First-principles data

CdAg₅Ge₂ [Pmm2] was studied in DFT (PBEsol), where its conventional cell volume equals 138.3 Å³, its number of formula units Z equals 1 and its volume per atom equals 17.29 Å³. BiTiP₃O₁₂ [R3̄] was studied in r2SCAN+U+rVV10, where its conventional cell volume (hexagonal axes) equals 1371 Å³, its number of formula units Z equals 6 and its volume per atom equals 13.44 Å³. Li4AgCl5 [R3m] was studied in vdW-DF-C09, where its conventional cell volume (hexagonal axes) equals 655.5 Å³ and its number of formula units Z equals 3. Within revTPSS, MgAg5 [Cmmm] is found to have a conventional cell volume (12 atoms) of 202.4 Å³.